Calculated properties

Q: What does DFT-HSE06 give for MgVO3 (Cmcm, No. 63) (uniaxial strain ∥ [001]: -1%)?
A: The net spin moment is 0.20 μB/atom.

Task: estimate the r²SCAN+U result for TlW(PO4)2 (P-1, No. 2).
Answer: energy above the ground-state hull 9 meV per atom and theoretical density 5.41 g/cm3

Task: estimate the r²SCAN+rVV10 result for marcasite-type PtBi2.
Answer: ωp 4.75 eV, root-mean-square Fermi velocity 7.34 ×10⁵ m/s, ρλ 17.4 ×10⁻¹⁶ Ω m², minimum unscreened plasma frequency 4.40 eV, highest plasma frequency ωp in any direction 5.03 eV and ρ0λ along the best axis 16.2 ×10⁻¹⁶ Ω m²

Q: What does r²SCAN+rVV10 with HSE06 band edges give for the Sb2TeSe2(0001)/NaErS2(0001) heterojunction (remark: 4f levels left out)?
A: The conduction band offset of Sb2TeSe2 with respect to NaErS2 is -3.04 eV.

Task: estimate the DFT-PBEsol result for Cd2Sn4Se5Te (P3m1) (on the lattice of Pb2Sn4Se5Te).
Answer: average DOS within approximately ±0.4 eV of the Fermi level 0.117 states/eV per atom

Task: estimate the r²SCAN+DMFT at 600 K with a fixed double counting, paramagnetic result for Nb2Mo2C3 (C2/m, No. 12).
Answer: DMFT-calculated electronic gap of the paramagnet 0.0 eV, ratio of the DMFT effective mass to the band mass 1.09, Sommerfeld parameter γ per f.u. in dynamical mean-field theory (DMFT) 8.6 mJ/(mol K²), largest equal-time local moment along one axis in DMFT 1.73 μ_B and largest PM-state long-lived site magnetic moment along one axis calculated with DMFT 0.08 μ_B

Q: What does r²SCAN+rVV10 give for the Pt(100)/Lu2O3(100) interface?
A: The shortest nearest-neighbour distance across the interface is 2.03 Å and the interface dipole (ID) is 0.833 eV.

Q: What does DFT-HSE06 give for ordered FeSe0.5S1.5 (Pm, No. 6)?
A: The calculated direct gap Eg^dir is 2.39 eV and the calculated band gap with SOC is 1.90 eV.